Simulation summary

r²SCAN run on Fe0.65Nb0.2B0.15 glass (remark: a learned potential made the glass; this method failed its lab check) finished: vibrational thermal conductivity at 300 K = 0.78 W/(m K)
r²SCAN+rVV10 run on cubic CsPbF3(100) covered by tetragonal Ca2ZnN2(001) finished: work of separation = 1.02 J/m², shortest distance across = 2.26 Å, interface dipole = -1.73 eV
r²SCAN+U run on Rb2HgNpCl6 (space group R3, no. 146) finished: electrons per atom (filled shells, Rb 4p) = 6.0, band centre from the valence band top (filled shells, Rb 4p) = -9.52 eV, electrons per atom (filled shells, Hg 5d) = 10, band centre from the valence band top (filled shells, Hg 5d) = -3.74 eV, electrons per atom (filled shells, Np 6d) = 2.1, electrons per atom (filled shells, Np 5f) = 3.8
r²SCAN+rVV10 run on cubic CdS(110) covered by hexagonal AuSn(10-10) finished: shortest distance across = 2.53 Å, interface dipole = -0.57 eV
r²SCAN+rVV10 run on LaZn3As3 (space group Pnma, no. 62) finished: density = 6.31 g/cm³, energy above competing phases = -48 meV/atom, cohesive energy = 3.35 eV/atom
PET-MAD-S 1.6 (machine-learned potential) run on SnPb4Ge5 (space group R3m) finished: shear modulus (Hill average) = 18.88 GPa, Young's modulus (Hill average) = 49.86 GPa, elastic constant C11 = 74.85 GPa, elastic constant C12 = 33.60 GPa, elastic constant C13 = 30.19 GPa, elastic constant C33 = 78.44 GPa
r²SCAN run on Sc3CoRh2 (space group P4/mmm, no. 123) finished: net moment = 0.06 μB/atom
HSE run on Mn3Re3Cd2Ge4 (space group Cmmm) finished: net moment = 0.93 μB/atom
r²SCAN+rVV10 run on Na3AmI6 (space group C2, no. 5) finished: hole mass (at 13° from [101]) = 2.6 m_e, hole mass (along b) = 4.7 m_e, hole mass (at 15° from [10−1]) = 15 m_e
r²SCAN+rVV10 run on Y3BSe6 (space group Cmc21, no. 36) finished: electron mass (along a) = 0.37 m_e, electron mass (along b) = 1.6 m_e, electron mass (along c) = 2.1 m_e
r²SCAN+rVV10 run on Sn2SiS4 (space group P21/c) finished: electron density of states mass = 1.3 m_e, effective density of conduction states at 300 K = 3.5e+19 per cm³, distance to the next conduction band = 0.13 eV, hole mass = 1.9 m_e, hole density of states mass = 3.2 m_e, effective density of valence states at 300 K = 1.5e+20 per cm³
r²SCAN and HSE06 run on LiSr2Fe2N3 (space group C2/c) finished: strongest infrared line = 607 cm-1, strongest infrared line's intensity = 1367 km/mol, total infrared intensity = 4633 km/mol, highest polar longitudinal frequency = 691 cm-1
HSE run on Sb2Se (space group C2/m) finished: calculated band gap = 0.00 eV
r²SCAN run on LuV2Al20 (space group Fd-3m, no. 227) finished: electrons per atom (filled shells, Al 3p) = 2.1, band centre from the Fermi level (filled shells, Al 3p) = -4.40 eV
r²SCAN run on SrSc2Si3O10 (space group P21/m, no. 11) (remark: without LO-TO splitting) finished: top optical phonon = 1075 cm-1
r²SCAN run on ScCoNiAl (space group F-43m, no. 216) finished: net moment = 0.00 μB/atom
r²SCAN+SOC run on calcium triphosphide (space group P-1, no. 2) (remark: The undoped crystal's own electrons and holes change the coefficient by 10 μV/K or more up to 10¹⁹ per cm³ at 300 K, up to 10²⁰ at 600 K and up to 10²⁰ at 900 K, and the second set's often at heavier doping and lower temperature too. Those values, of which some even have their sign reversed, hang on the gap, and on giving electrons and holes the same relaxation time. r2SCAN usually makes a gap too narrow. HSE06 gives these bands a gap of 0.33 eV) finished: undoped Seebeck coefficient (third, 300 K) = -127 μV/K, undoped Seebeck coefficient (third, 600 K) = -125 μV/K, undoped Seebeck coefficient (third, 900 K) = -112 μV/K
GGA-PBEsol run on Zn3AlO4 (space group I-42m) finished: phonon-limited resistivity at 300 K = 27.5 μΩ cm
r²SCAN run on Nb14WAl (space group P4/mmm) finished: interband ε2 (3 eV) = 18, interband ε2 (5 eV) = 17
r²SCAN+rVV10 run on Rb3SbSe4 (space group I-43m, no. 217) finished: energy above hull = 11 meV/atom, cohesive energy = 3.03 eV/atom, density = 4.15 g/cm³, formation energy with spin-orbit coupling = -1.020 eV/atom
r²SCAN run on BaAlGeF (space group P4/nmm) finished: field gradient Vzz (Ba) = -0.34 ×10²¹ V/m², field gradient's asymmetry (Ba) = 0.00, quadrupole coupling size (Ba) = 1.95 MHz, highest NQR line (Ba) = 0.976 MHz, field gradient Vzz (Al) = -0.29 ×10²¹ V/m², field gradient's asymmetry (Al) = 0.00
r²SCAN run on LaAu6Ga4 (space group P-6m2, no. 187), neutral vacancy on the Ga sublattice, Ga-rich finished: defect formation energy = 0.92 eV
HSE run on amorphous Si3N4, Pt on Si's site, mean over sites (remark: this method missed its lab check in oxides; a learned potential made the glass; often inside a band) finished: vertical level above valence band (charge -2 to -3) = 4.75 eV, vertical level below conduction band (charge -2 to -3) = -0.54 eV
r²SCAN+rVV10 run on MgZnSe2 (space group I-42d, no. 122), at 300 K finished: cubic forces at classical thermal displacements percent of harmonic = 22, four phonon percent of heat carrying phonons scattering = 14, tunnelling percent of conductivity = 1
r²SCAN run on WNi2Ir (space group Pmmn, no. 59) finished: electrons per atom (filled shells, W 5d) = 5.0, band centre from the Fermi level (filled shells, W 5d) = -3.73 eV, electrons per atom (filled shells, Ni 3d) = 8.8, band centre from the Fermi level (filled shells, Ni 3d) = -2.29 eV, electrons per atom (filled shells, Ir 5d) = 7.9, band centre from the Fermi level (filled shells, Ir 5d) = -4.01 eV
r²SCAN+rVV10 shifted to the HSE06 gap run on Na2ThAs2 (space group P-3m1) finished: refractive index at 589 nm (across c) = 4.53, refractive index at 589 nm (along c) = 3.58
r²SCAN+rVV10 run on Pnma ZrGe(001) on Im-3m Ta(110) finished: work of separation = 3.73 J/m², shortest distance across = 2.62 Å, contact potential = -1.19 eV
r²SCAN with HSE06 band edges run on ErMoO4Cl (space group C2/m, no. 12), O antisite on the Cl site finished: zero phonon line (hole capture at charge -1) = 1.92 eV, classical barrier to nonradiative capture (hole capture at charge -1) = 0.06 eV
r²SCAN+rVV10 run on C2H4O2N2 (space group P21/c, no. 14) finished: electron mass (along c) = 1.1 m_e, electron mass (along b) = 1.1 m_e, electron mass (normal to the bc plane) = 1.8 m_e
r²SCAN+rVV10 run on K2YUS4 (space group P2/m) finished: field gradient Vzz (Y) = 1.81 ×10²¹ V/m², field gradient's asymmetry (Y) = 0.07
rSCAN run on Na3LiSe2 (space group P-4m2, no. 115) finished: calculated smallest direct gap = 2.821 eV
HSE run on BaSrMgSi2O7 (space group P21), Li on Mg's site (remark: further charges may be stable) finished: transition level above valence band (0/-1) = 1.13 eV, transition level below conduction band (0/-1) = 5.17 eV